First-principles data

At the PBEsol level, trigonal Sn₃Sb₂ in P-3m1 shows a cell volume V (5 atoms) of 149.2 Å³.

At the r²SCAN level, monoclinic Y₂TeSe₂ in C2/m shows a cell volume V (20 atoms) of 623.0 Å³.

At the r²SCAN level, Ba(O2)3 in C2/c shows a cell volume of 500.6 Å³, a number of atoms in the cell of 28 and a volume per atom of 17.88 Å³.

According to r²SCAN, Al5PSb4 in I-4 has a unit-cell volume of 548.7 Å³, a number of formula units Z of 2 and a volume per atom of 27.43 Å³.

At the PBEsol level, tetragonal BaSrBiCl in P4/mmm shows a unit cell volume (4 atoms) of 146.5 Å³.

According to r²SCAN, monoclinic MgBi₂S₆ in C2/m has a cell volume V of 457.5 Å³ and a number of formula units Z of 2.

According to r2SCAN+U, monoclinic Cd₂VSbO₆ in P2₁/c has a volume of the unit cell (20 atoms) of 229.6 Å³.

According to r²SCAN, orthorhombic Zn₃SbI₃ in Pmn2₁ has a unit-cell volume of 481.5 Å³, a number of formula units Z of 2 and a volume per atom of 34.39 Å³.